Calculated properties

DFT (PBEsol) run on MoB2 [Pmmn] finished: conventional cell volume (Z = 2) = 56.24 Å³, volume per atom = 9.374 Å³
MACE-MPA-0 (machine-learned potential) run on CsCa2Nb3O10 [P4/mmm] finished: conventional cell volume = 244.9 Å³, number of atoms in the cell = 16
MEAM (force field) run on CoPt3 [R-3m] finished: conventional cell volume (hexagonal axes, Z = 3) = 172.3 Å³
PET-OMat-S (machine-learned potential) run on Ca2Cu3Ga [Cm] finished: conventional cell volume (Z = 2) = 231.7 Å³, volume per atom = 19.31 Å³
DFT (PBE) run on ordered Hf0.5Ti0.5O2 [P-4m2] finished: conventional cell volume = 64.50 Å³, number of atoms in the cell = 6
PBE+D3 run on In2AlP2As [P3m1] finished: conventional cell volume (6 atoms) = 150.4 Å³
PBE+D3(BJ) run on CaCdF4 [P4/nmm] finished: conventional cell volume = 175.6 Å³, number of atoms in the cell = 12
DFT (PBEsol) run on K2CN2 [C2/m] finished: conventional cell volume = 174.7 Å³, number of atoms in the cell = 10
MACE-MPA-0 (machine-learned potential) run on TiNbAl2 [Pmmm] finished: conventional cell volume = 65.76 Å³, number of formula units Z = 1
r2SCAN+SOC run on Y3PdAl3Si2 [P-62m] finished: conventional cell volume = 174.3 Å³, number of atoms in the cell = 9, volume per atom = 19.37 Å³
MACE-MPA-0 (machine-learned potential) run on PbLa2HfO6 [P2_1/c] finished: conventional cell volume (20 atoms) = 319.7 Å³
MACE-MPA-0 (machine-learned potential) run on Zr2SiP3 [P-4m2] finished: conventional cell volume = 99.21 Å³, number of atoms in the cell = 6
PET-OMat-S (machine-learned potential) run on SrCoCu4 [P-6m2] finished: conventional cell volume (Z = 1) = 93.32 Å³
r2SCAN meta-GGA run on HfGeO4 [Pmmn] finished: conventional cell volume = 126.7 Å³, number of formula units Z = 2
r2SCAN meta-GGA run on LaYMnRh2 [Pmmm] finished: conventional cell volume (10 atoms) = 213.7 Å³, volume per atom = 21.37 Å³
r2SCAN meta-GGA run on CoSe [R3m] finished: conventional cell volume (hexagonal axes, Z = 9) = 286.0 Å³